crystal; symmetry; method; result; lab value
YTe; P-6m2; PET-OMAD-S (machine-learned potential); "lowest q = 0 optical phonon frequency ν_opt (minus sign if imaginary) 164.4 cm⁻¹; average linear CTE at room temperature 10.47 ×10⁻⁶ K⁻¹; α_⊥c(300 K) 9.273 ×10⁻⁶ K⁻¹; linear thermal expansivity along c at room temperature 12.86 ×10⁻⁶ K⁻¹; Gruneisen gamma at room temperature 1.375; heat capacity at constant pressure (300 K) 48.96 J/(mol K)"; -
BaMg2Bi2; P-3m1; PET-OMAD-S (machine-learned potential); standard entropy at 298.15 K 220.40 J/(mol K); -
CdI2-type PdTe2; -; PET-OMAD-S (machine-learned potential); "lowest q = 0 optical phonon frequency ν_opt (minus sign if imaginary) 70.78 cm⁻¹; average linear CTE at room temperature 13.16 ×10⁻⁶ K⁻¹; Gruneisen gamma at room temperature 1.744; heat capacity at constant pressure (300 K) 74.16 J/(mol K); standard entropy at 298.15 K 125.43 J/(mol K)"; linear thermal expansion coefficient 12 10⁻⁶/K (Cd(OH)2 (C6) type, along a, 293 to 847 K, high-temperature X-ray diffraction), heat capacity 76.6 J/(mol K) (merenskyite, 298.15 K), standard entropy 30.25 cal/(mol K) (298 K)
chalcopyrite CuInTe2; -; PET-OMAD-S (machine-learned potential); "lowest q = 0 optical phonon frequency ν_opt (minus sign if imaginary) 46.39 cm⁻¹; average linear CTE at room temperature 7.560 ×10⁻⁶ K⁻¹; Gruneisen gamma at room temperature 0.815; heat capacity at constant pressure (300 K) 97.24 J/(mol K); standard entropy at 298.15 K 175.88 J/(mol K)"; linear thermal expansion coefficient 7.1 10⁻⁶/K, standard entropy 180.8 J/(mol K) (298 K, integrated from measured Cp, low-temperature calorimetry)